Compound	Symmetry	Theory	Result
K2PtF6	P-3m1, #164	PET-MAD-S 1.6 (machine-learned potential)	unit cell volume 131.5 Å³; number of formula units Z 1
Ag8Cd4Ge3NbTe12Se4	Cm, #8	r2SCAN+rVV10	cell volume V 1941 Å³; number of atoms in the cell 64; volume per atom 30.33 Å³
RbMnPaO5	Cc, #9	r2SCAN+U	volume of the unit cell 545.9 Å³; number of formula units Z 4
CaNiF6	R-3	CHGNet 0.3.0+D3(BJ) (machine-learned potential)	unit cell volume (hexagonal axes, Z = 3) 302.4 Å³; volume per atom 12.60 Å³
CdAg	Pm-3m, #221	PBEsol	volume of the unit cell 35.99 Å³; number of formula units Z 1; volume per atom 18.00 Å³
MgRuNiAl	F-43m, #216	r2SCAN+rVV10	volume of the unit cell 209.1 Å³; number of atoms in the cell 16
Pb4C3Ge	P-4m2, #115	revPBE+D3(BJ)	cell volume (Z = 1) 175.7 Å³; volume per atom 21.97 Å³
ScInN2	R-3m, #166	PET-OMAD-S (machine-learned potential)	cell volume (hexagonal axes) 142.1 Å³; number of formula units Z 3
Zr4RhCd	P4/mmm, #123	r²SCAN	cell volume V (6 atoms) 125.7 Å³
Ba5OSe4	I4, #79	r2SCAN+rVV10	cell volume (Z = 2) 665.0 Å³
TiSiO4	P-3m1, #164	rigid-ion Morse (force field)	unit cell volume (12 atoms) 239.9 Å³
wurtzite InN	-	PBEsol+D3(BJ)	unit-cell volume (Z = 2) 60.54 Å³; volume per atom 15.13 Å³
AlSb2Se2Br5	P-1, #2	r2SCAN+D4	cell volume (Z = 2) 668.8 Å³
BaMg2Sb2	I4/mmm, #139	r²SCAN	conventional cell volume (10 atoms) 309.8 Å³
Cs2SeTeS	Cc, #9	HSE06	unit cell volume 848.4 Å³; number of formula units Z 4
YAg8Al4	I4/mmm, #139	r²SCAN	conventional cell volume 456.3 Å³; number of atoms in the cell 26; volume per atom 17.55 Å³
Rb2LiCuCl6	Fm-3m	r2SCAN+rVV10	conventional cell volume (40 atoms) 933.6 Å³; volume per atom 23.34 Å³
Hf2RuCu	Fm-3m, #225	r²SCAN	cell volume V (16 atoms) 270.2 Å³
L12 PdPt3	-	PET-OMat-S (machine-learned potential)	unit cell volume (Z = 1) 61.96 Å³
TlSrWNbO6	F-43m, #216	PBE	volume of the unit cell 529.3 Å³; number of atoms in the cell 40
Na4PdPtH4	Cmmm	PBEsol	cell volume 279.9 Å³; number of atoms in the cell 20
Tl2Sn2TaO5	Cmmm, #65	r²SCAN	volume of the conventional unit cell (20 atoms) 419.4 Å³
Ga6AlP3As4	R3m, #160	PET-OMAD-S (machine-learned potential)	volume of the conventional unit cell (hexagonal axes) 906.9 Å³; number of atoms in the cell 42
Ba3Zn2	P-3m1, #164	AM05	volume of the unit cell (Z = 1) 193.8 Å³